We ran DFT-r2SCAN on Li₃Pb in Fm3̄m and found that its bare Drude plasma energy is 5.86 eV, its lowest plasmon energy ħω_pl is 2.08 eV, its extent of the optically clear region above the plasmon energy is 0.57 eV, its quasi-static Q_LSPR (−ε1/ε2) at 633 nm is 1.5, its αs (opaque sample) is 35 % and its daylight transmittance of a 10 nm film is 87 %.

When ZrCoBC in P4/nmm is calculated with DFT-r2SCAN, the hydrostatic bulk modulus is 242 GPa.

We ran DFT-r2SCAN on Sr₂AgMg in P4/mmm and found that its calculated density is 3.855 g/cc, its mean NN distance is 3.450 Å, its unit-cell parameter a is 3.939 Å, its lattice constant c is 8.536 Å and its average Mg-site bond length (8 nearest neighbors) is 3.637 Å.

When ZrSn6 in Fm-3m is calculated with MACE-MPA-0 (machine-learned potential), the aggregate compressional wave velocity VP is 3.283 km/s, the vt (polycrystal) is 1.130 km/s and the Debye temperature from elastic wave velocities is 127.1 K.

When Be₃Fe₄Si₃O₁₂Se in P2 is calculated with r2SCAN+U, the G-modulus is 46.6 GPa, the modulus of elasticity in tension is 125 GPa, the Poisson ratio is 0.34, the calculated density is 3.56 g/cc, the hydrostatic bulk modulus is 127 GPa and the universal anisotropy index A^U is 0.18.

When TiSnPtS6 in P3m1 is calculated with rVV10, the volume per atom is 21.0 A^3/atom.

When La3Ag4Si4 in Immm is calculated with DFT-r2SCAN, the imaginary part of the interband dielectric function at 0.5 eV is 42, the imaginary part of the interband dielectric function at 0.75 eV is 37, the imaginary part of the interband dielectric function at 1 eV is 24, the imaginary part of the interband dielectric function at 1.25 eV is 20, the imaginary part of the interband dielectric function at 1.5 eV is 14 and the imaginary part of the interband dielectric function at 2 eV is 16.

When free carriers (electrons) in high-temperature monoclinic BiPO₄ is calculated with r2SCAN + SOC, the Seebeck coefficient α for a doping density of 1e+18/cm³ at 900 K is -800 μV/K, the Seebeck coefficient α for a doping density of 1e+19/cm³ at 900 K is -602 μV/K, the Seebeck coefficient α for a doping density of 1e+20/cm³ at 900 K is -403 μV/K and the Seebeck coefficient α for a doping density of 1e+21/cm³ at 900 K is -205 μV/K.

We ran DFT-r2SCAN on CaZnGa in C2/m and found that its ρλ product along the least favorable axis is 24.2 ×10⁻¹⁶ Ω m².

When Mg4SnB2 in P-3m1 is calculated with DFT-r2SCAN, the volume per atom is 17.0 A^3/atom.

When Mo₂GaC (101̄0) [P6₃/mmc]/CaTe (100) [Fm3̄m] is calculated with r2SCAN+rVV10, the minimum atom–atom distance between film and substrate is 2.84 Å and the interface dipole barrier is 0.613 eV.

When BaAuAlGe2 in I4mm is calculated with DFT-r2SCAN, the position of the reflectivity dip is 410 nm and the minimum reflectance of the dip is 46 %.

We ran DFT-r2SCAN on Zr₃CSe₃ in P2₁/m and found that its imaginary part of the interband dielectric function at 0.5 eV is 8.7, its imaginary part of the interband dielectric function at 0.75 eV is 5.1, its imaginary part of the interband dielectric function at 1 eV is 9.6, its imaginary part of the interband dielectric function at 1.25 eV is 13, its imaginary part of the interband dielectric function at 1.5 eV is 15 and its imaginary part of the interband dielectric function at 2 eV is 8.9.

We ran PBEsol+DMFT on PbVO2H in P4/mmm (on the lattice of BaVO2H) and found that its largest paramagnetic-state d-shell local moment at long times is 1.813 Bohr magnetons, its max. instantaneous d moment is 2.186 Bohr magnetons and its quasiparticle mass renormalisation is 5.473.

We ran DFT-r2SCAN on ZnHfN₂ in I4̄2d and found that its bulk modulus is 154 GPa.

We ran DFT-PBEsol on Zr2CuZn6 in P-3m1 and found that its bulk modulus is 116 GPa.